{"formula": "Zn16Al15Ge2As15S16", "sg": "R3m, #160", "xc": "r2SCANh", "cell volume V (hexagonal axes, Z = 3) [Å³]": 4082, "volume per atom [Å³]": 21.26}